{"formula": "NiSiTe", "sg": "P213", "case": "(100) face", "xc": "r2SCAN", "remark": "on (100), next to Ni and Si", "E_FS(H2 dissociation, adjacent fragments, r²SCAN) [eV]": 0.33}